First-principles data

Formula & Symmetry & Method & Unit cell volume (6 atoms) [Å³] \\
\hline
CuCo$_2$ & I4/mmm, #139 & PET-OMat-S (machine-learned potential) & 67.10 \\